Calculated properties

CuLi2P4O12 (P-1, no. 2) by r²SCAN+U → formation energy -2.32 eV/atom
In4CuY5 (P4/mmm, no. 123) by PET-OMat-S (machine-learned potential) → formation energy -0.46 eV/atom
TaSbS4 (P2/m, no. 10) by r²SCAN+rVV10 → formation energy -0.73 eV/atom
CrYSiO5 (C2/c, no. 15) by DFT (r2SCAN) → formation energy -3.12 eV/atom
CmPtP (P-6m2) by DFT (r2SCAN) → formation energy -1.39 eV/atom
ordered ScInTe1.75Se0.25 (R3m, no. 160) by DFT (r2SCAN) (remark: doubtful: it includes the strain energy of another functional's geometry) → formation energy -1.02 eV/atom
Co4Ba3Ge4 (I-43m, no. 217) by DFT (r2SCAN) → formation energy -0.21 eV/atom
Mn4Sb3Te (P-6m2, no. 187) by DFT (r2SCAN) → formation energy -0.28 eV/atom
La3Zn4Sn2 (C2/m) by DFT (r2SCAN) → formation energy -0.62 eV/atom
Hf5Ta2 (I4/mmm, no. 139) by rev-vdW-DF2 (remark: doubtful: it includes the strain energy of another functional's geometry) → formation energy 0.10 eV/atom
MoKCl6 (Cm, no. 8) by r²SCAN+U+rVV10 → formation energy -1.25 eV/atom
Cu3Se2O6Br2 (C2/m, no. 12) by r²SCAN+U+rVV10 → formation energy -0.77 eV/atom
WPt2Ag (P4/mmm) by DFT (r2SCAN) → formation energy -0.21 eV/atom
SnNi2Pu2 (P4/mbm, no. 127) by DFT (r2SCAN) → formation energy -0.40 eV/atom
ordered Zn0.25Cd0.75Se0.25Te0.75 (R3m, no. 160) by hybrid DFT (HSE06) → formation energy -0.60 eV/atom
CdI2-type MgI2 (P-3m1) by r²SCAN+rVV10 → formation energy -1.22 eV/atom; vs measured: formation enthalpy -364 kJ/mol (298 K)